Simulation summary

At the optB86b-vdW level, Pb2Bi2Po2S3 (No. 164) shows a total spin moment of 0.00 μB/formula unit.

At the r²SCANh level, Fe2(SeO3)3 (P63/m) (remark: in its own antiferromagnetic order) shows a total spin moment of 0.00 μB/formula unit.

According to vdW-DF2, CsGdZnTe3 (Cmcm) (remark: in its own antiferromagnetic order) has a total spin moment of 0.00 μB/formula unit.

According to r²SCAN+rVV10, CaFe2O4-type BaHo2O4 (remark: 4f moments left out) has a total spin moment of 0.00 μB/formula unit.

According to r²SCAN, LiSr2Fe2N3 (No. 15) has a total spin moment of 0.00 μB/formula unit.

According to r²SCAN, LaFe6Pd2InSb24 (No. 148) has a total spin moment of 0.00 μB/formula unit.

At the r²SCAN level, PbBe3Al2O7 (No. 186) shows a total spin moment of 0.00 μB/formula unit.

According to r²SCAN, Mg2B2O5 (P-1) has a total spin moment of 0.00 μB/formula unit.

At the PBEsol+SOC level, manganese carbodiimide (No. 187) shows a total spin moment of 0.00 μB/formula unit.

At the r²SCAN level, SbFeCTe (No. 31) shows a total spin moment of 0.00 μB/formula unit.

According to r²SCAN, Th3HfO8 (Pm-3m) has a total spin moment of 0.00 μB/formula unit.

According to LDA, NiIr (No. 227) (remark: another spin order may be lower) has a total spin moment of 0.88 μB/formula unit.

According to revPBE, Heusler Ni2MnSn has a total spin moment of 4.08 μB/formula unit.

According to r²SCAN+rVV10, Ruddlesden-Popper Sr2HfO4 has a total spin moment of 0.00 μB/formula unit.

At the r²SCAN level, TlSbSe2 (No. 227) shows a total spin moment of 0.00 μB/formula unit.

According to r²SCAN+U, Cu3TiF8 (P1) has a total spin moment of 0.00 μB/formula unit.